Calculated properties

VCrB3 (space group Cmcm), NM calculation
functional: DFT-r2SCAN
V/N: 7.9 Å^3/atom

manganese(III) oxychloride (space group P21/m)
functional: r²SCAN+U
total magnetic moment per atom: 0.00 μB per atom

(20-1) niobium diphosphide surface (space group C2/m)
functional: DFT-r2SCAN
surface energy: 1.49 J/m2

PbSrSn2O6 (space group P4/mmm)
functional: DFT-PBE
remark: doubtful
harmonic mean of the directional hole effective masses: 1.366 m₀